SrGaSiH (P3m1) by DFT-PBE => D_calc 4.08 g cm⁻³, energy above the convex hull of competing phases -11 meV per atom, E_coh 3.18 eV per atom
K3TaTe2Se2 (Fmm2) by r²SCAN+rVV10 => Fröhlich polaron mass for electrons 1.950 mₑ, dimensionless Fröhlich parameter α (electrons) 2.77, binding energy of the large electron polaron 47.0 meV, Fröhlich αh 2.42, hole Fröhlich polaron binding energy E_pol 40.7 meV, mode-averaged longitudinal polar-optical phonon energy 16 meV
Ti (Fm-3m), -0.8% biaxial strain in the (111) plane by optB86b-vdW => product of resistivity and electron mean free path in the ab plane 5.266 10⁻¹⁶ Ω m², ρ0 × λ (∥ c) 5.134 10⁻¹⁶ Ω m², E_strained − E_unstrained 1.450 meV per atom, mean in-plane stress σ∥ (positive = tensile) -1.617 GPa
CeU2O7 (Cm) by r²SCAN+U => theoretical direct gap Eg^dir 1.00 eV
IrPS (Pmn21) by DFT-PBE => magnetization M 0.00 Bohr magnetons per atom
TlLaSe2 (R-3m) by r²SCAN+rVV10 => magnetization M 0.00 Bohr magnetons per atom
ordered Hg0.5Zn0.5Se (P3m1) by DFT-PBE => lowest zone-center optical phonon frequency (negative if imaginary) 24.37 1/cm
Ni2PbSb (P-6m2) by DFT (r2SCAN) => theoretical energy band gap 0.00 eV